MoReRuB in Amm2 was studied in DFT-r2SCAN, where its unit cell volume (Z = 4) equals 196.8 Å³ and its volume per atom equals 12.30 Å³.
SrBeSi in P63/mmc, No. 194 was studied in DFT-r2SCAN, where its unit cell volume equals 129.8 Å³ and its number of formula units Z equals 2.